First-principles data

| Crystal | Space group | System | Functional | Result |
|---|---|---|---|---|
| Cs3NiO2(O2)2 | P-1 | - | r2SCAN+U | theoretical density 3.84 g/cm^3 |
| NaPdCrF₆ | P4₂nm | - | r2SCAN+U | spin polarisation of the current along its most favourable direction 0.0 %; largest altermagnetic band splitting 0.00 eV; average AM spin splitting 0.000 eV; stabilization energy of the best altermagnetic state over the best non-altermagnetic state -2.3 meV per magnetic atom |
| Na₂Sr₆N₃ | R3̄m | - | r²SCAN | net spin moment 0.00 μB per atom |
| Li2CdGe | F-43m | (100) surface | r²SCAN | work function φ 2.91 eV |
| HfNi2Si2 | I4/mmm | - | GGA-PBEsol | ΔEf -0.83 eV/atom |
| TlYSe₂ | R3m | - | r²SCAN | computed Eg^dir 2.61 eV |
| TaCoCuAl | P4mm | - | GGA-PBEsol | direction-averaged ρλ 11.54 10⁻¹⁶ Ω m²; bulk resistivity × MFP, basal plane 8.899 10⁻¹⁶ Ω m²; c-axis resistivity–mean free path product 28.34 10⁻¹⁶ Ω m²; polycrystalline Poisson's ratio ν (Hill average) 0.300; vL (polycrystal) 5.370 km/s; polycrystalline transverse sound velocity 2.868 km/s |
| BeGa₂S₄ | I4̄ | - | r²SCAN | theoretical density 3.42 g/cm^3; energy relative to competing phases 6 meV/atom; E_coh 3.98 eV/atom |
| Y₄Ni₄Si₇ | Cmcm | - | r²SCAN | ΔEf -0.85 eV/atom |
| VSbO₄ | Cc | start: r²SCAN | G0W0@r2SCAN | minimum over k of Ec(k) − Ev(k) in r2SCAN-based G0W0 3.12 eV; lowest direct bandgap relative to the fundamental bandgap (one-shot GW from r2SCAN) 0.32 eV |
| Rb2CuSb | Cmcm | - | r2SCAN+rVV10 | principal EFG component Vzz at Cu -8.45 10²¹ V/m²; Cu quadrupolar asymmetry parameter ηQ 0.13; ⁶³Cu NQR frequency 22.53 MHz; quadrupolar coupling constant CQ of copper-63 44.94 MHz |
| Sc₃CuC₄ | Immm | - | r²SCAN | ΔEf -0.44 eV/atom |